DFT results

hexagonal BiNa3 [P6_3/mmc] by HSE06+SOC → σ/τ (undoped, 300 K) 0.65 ×10¹⁸ per Ω m s, σ/τ (undoped, 600 K) 1.8 ×10¹⁸ per Ω m s, σ/τ (undoped, 900 K) 3.3 ×10¹⁸ per Ω m s
AlBiGaSe4 [P4/nnc] by r2SCAN+rVV10 → mean on-site interatomic force constant (IFC) for Bi 86 N/m, mean on-site interatomic force constant (IFC) for Ga 160 N/m, mean on-site interatomic force constant (IFC) for Al 169 N/m, mean on-site interatomic force constant (IFC) for Se 122 N/m
Ba2F2HgTe2 [P-4m2] by r2SCAN+rVV10 → main component Vzz of the EFG tensor at Ba 6.71 ×10²¹ V/m², (Vxx − Vyy)/Vzz at the Ba site 0.67, magnitude of CQ(Ba) 38.3 MHz, highest-frequency Ba NQR line 20.5 MHz, main component Vzz of the EFG tensor at Te -36.6 ×10²¹ V/m², (Vxx − Vyy)/Vzz at the Te site 0.55
Cd3Hg2S4Se [R3m] by r²SCAN (remark: without LO-TO splitting) → ω_max(Γ) 290 cm^-1
BiLa12Nb3O28 [Pm] by HSE06 → formation energy per atom -3.25 eV atom⁻¹
CaCuO6Pt2 [C2/m] by r2SCAN+U (remark: the magnetic order is undecided) → site magnetic moment (max.) 0.70 Bohr magnetons, magnetisation μ0M 0.00 T, E(lowest non-FM order) − E(FM) 0.0 meV per magnetic atom
ordered Sc2Te2.5S0.5 [C2/m] by r2SCAN+SOC (remark: The undoped crystal's own electrons and holes change the coefficient by 10 μV/K or more up to 10²¹ per cm³ at 300 K, up to 10²¹ at 600 K and up to 10²¹ at 900 K, and the second set's often at heavier doping and lower temperature too. Those values, of which some even have their sign reversed, hang on the overlap, and on giving electrons and holes the same relaxation time. r2SCAN can close a real gap) → intrinsic thermopower along the second most conductive direction at 600 K -15 μV/K, intrinsic thermopower along the second most conductive direction at 900 K -30 μV/K
CuHO5STl [P2_1/m] by r2SCAN+rVV10 → energy above hull (E_hull) 0.0 meV atom⁻¹, cohesive energy of the solid 4.16 eV atom⁻¹, density 5.61 g/cm3, heat of formation with spin-orbit effects included -1.232 eV atom⁻¹
Si4Ge3Sn [R3m] by rev-vdW-DF2 → atomic volume 23.4 Å³ per atom
GaHf3Ru4 [Pmmm] by r²SCAN → rigidity modulus 99.2 GPa, Young's modulus 258 GPa, Poisson ratio 0.30, density 13.1 g/cm3, bulk modulus (K) 212 GPa, A^U 0.18
GaMg4Pd [I422] by r²SCAN → calculated band gap Eg 0.00 eV
AsPd5V [P4/mmm], Zn at the Pd position (11-fold site), 1 in 20 by r²SCAN → a 3.945 Å, c-axis lattice parameter 7.002 Å, ⟨dNN⟩ (dopant site, 11-fold coordination) 2.755 Å, per-atom volume change ΔV/V0 0.431 %
RuTa11 [Immm] by r²SCAN → unscreened free-carrier plasma energy ħω_p 6.18 eV, lowest bare plasma energy over all polarisations 5.62 eV, lowest plasmon frequency 22.18 eV, plasmonic quality factor −ε1/ε2 at 633 nm 0.17, solar absorptance αs (opaque) 35 %, daylight transmission at 10 nm thickness 24 %
LaPt4Zn2 [I4/mmm] by PBEsol → density of states N(E) averaged over approximately EF ± 0.2 eV 0.505 states/eV per atom, VRH shear modulus G 31.81 GPa, polycrystalline Young's modulus (Hill) 89.56 GPa, second-order elastic constant C11 204.4 GPa, second-order elastic constant C12 167.2 GPa, second-order elastic constant C13 113.8 GPa
AuPdTi [I4mm], -1% biaxial strain in the (110) plane by r²SCAN → a 3.349 Å, c-axis lattice parameter 8.427 Å, density 12.35 g/cm3, ⟨dNN⟩ 2.700 Å, smallest first-neighbour distance of titanium 2.689 Å, longest Ti–neighbour distance in the first coordination sphere 2.903 Å
CsGdCdO3 [Cmcm] by r²SCAN → conduction-band effective mass 0.50 mₑ
beta-Lu2O7Si2 by r²SCAN → formation energy per atom -3.48 eV atom⁻¹
1T-Te2Ti [P-3m1] by PBE → formation energy per atom -0.70 eV atom⁻¹; vs expt.: formation enthalpy = -50.9 kcal/mol, or -0.736 eV/atom
Ca4MnO5 [I4/m] by r2SCAN+U and HSE06 → electronic part of the relative permittivity (εel) 3.56, ε_ionic 34.0, refraction index 1.89, birefringence Δn 0.011, normal-incidence reflectivity from ε∞ 0.094, electronic polarisability 14.5 Å³ per formula unit
Cu2NiS3 [Cc] by r²SCAN → Bader partial charge averaged over Cu sites 0.64 e, Bader partial charge averaged over Ni sites 0.70 e, Bader partial charge averaged over S sites -0.66 e
Ca2LaO6P [P2_1/c] by MACE-MPA-0 (machine-learned potential) → atomic volume 12.6 Å³ per atom
BeZnS2 [Pmc21], (010) surface, 6.3 Å film by HSE06+BSE → binding energy of the lowest Q = 0 exciton 0.885 eV, excitation energy of the lowest-lying bright excitonic state 3.416 eV
GeHfO6Zr [I4mm] by HSE06 → calculated band gap Eg 1.19 eV
Mg2Fe12P7 [Pm] by r²SCAN → calculated band gap Eg 0.00 eV
GaNSc2 [R-3m] by r²SCAN → absorptive part ε2 of the interband dielectric function averaged from 800 to 2500 nm 11
CsTbZnSe3 [Cmcm], Tb on Cs's site by r2SCAN+rVV10 with HSE06 band edges (remark: further charges may be stable) → number of unpaired spins in the +2 charge state (4f electrons not counted) 0.00, number of unpaired spins in the 0 charge state (4f electrons not counted) 0.00, number of unpaired spins in the -1 charge state (4f electrons not counted) 1
P63/mmc Hf(10-10) on 4H SiC(10-10) by r2SCAN+rVV10 → shortest nearest-neighbor distance across the interface 2.26 Å, interfacial dipole shift -0.980 eV
AsSY3 [P2_1/m] by LDA (remark: doubtful: it includes the strain energy of another functional's geometry) → formation energy per atom -1.52 eV atom⁻¹
NbTe3 [Cmcm] by r2SCAN+rVV10 → free-carrier plasma frequency 3.13 eV, RMS Fermi velocity 4.92 ×10⁵ m/s, ρ0 × λ 25.6 ×10⁻¹⁶ Ω m², min. plasma freq. 1.50 eV, maximum plasma frequency 4.42 eV, ρ0λ along the best axis 13.3 ×10⁻¹⁶ Ω m²
Sc0.5Y0.5B12 [Fm-3m], random solid solution by r²SCAN → average nearest-neighbor distance d(Sc–B) 2.76 Å, average nearest-neighbor distance d(Y–B) 2.77 Å
O4VZr [P2_1/c] by HSE06 → calculated smallest direct band-gap energy Eg,dir 2.45 eV
CaGe2Ir [Cmcm] by r²SCAN → N(EF) with SOC 0.41 per eV per atom